Computed values

- LiSbS2 (space group R-3m): r2SCAN ρ_calc 3.92 g cm⁻³, energy relative to competing phases 60 meV/atom, cohesive energy Ec 3.23 eV atom⁻¹
- Ca2VPt4Ge3 (space group P-4m2, #115): r2SCAN ρ_calc 10.2 g cm⁻³
- Ni8Zn (space group I4/mmm, #139): r2SCAN+rVV10 ρ_calc 9.32 g cm⁻³, energy relative to competing phases 22 meV/atom, cohesive energy Ec 4.59 eV atom⁻¹, density of states at the Fermi level 1.09 per eV per atom
- Al2O3-TiO2-BaO glass (molar ratio 35.1:52.7:12.2): r2SCAN+rVV10 (remark: a learned potential made the glass) volumetric mass density 3.721 g cm⁻³, E-modulus 119.895 GPa, average cation coordination number 5.251, average bond distance 2.013 Å, formation energy -3.281 eV atom⁻¹
- HfO2-Y2O3-SiO2 glass (molar ratio 57.5:14.9:27.6): r2SCAN+rVV10 (remark: a learned potential made the glass) density d 6.73 g cm⁻³
- arsenic selenide (As2Se3) (space group C2/m, #12): r2SCAN+D4 ρ_calc 5.22 g cm⁻³, energy relative to competing phases 28 meV/atom; vs observed: As2Se3 (amorphous): density = 4.62 g/cm³ (bulk glass)
- Pa2SnO6 (space group I4/mmm): r2SCAN ρ_calc 9.12 g cm⁻³, cohesive energy Ec 6.91 eV atom⁻¹
- La2Ni4AlSn3 (space group P-4m2): r2SCAN ρ_calc 7.56 g cm⁻³
- Ba3LaCuAs4 (space group P2/c, #13): r2SCAN ρ_calc 5.34 g cm⁻³, energy relative to competing phases 45 meV/atom, cohesive energy Ec 4.07 eV atom⁻¹
- TaNb3Ru2Si4 (space group Cm, #8): r2SCAN ρ_calc 8.594 g cm⁻³, average nearest-neighbor distance 2.477 Å, lattice parameter a 8.649 Å, lattice parameter b 5.170 Å, c 7.402 Å, β (conventional cell) 115.3 deg
- YSiBO5 (space group P3_121, #152): r2SCAN ρ_calc 4.13 g cm⁻³, energy relative to competing phases 35 meV/atom, cohesive energy Ec 6.86 eV atom⁻¹
- Hf4C3N (space group Pm-3m, #221): r2SCAN ρ_calc 12.94 g cm⁻³, energy relative to competing phases 2 meV/atom, cohesive energy Ec 8.03 eV atom⁻¹, density of states at the Fermi level 0.16 per eV per atom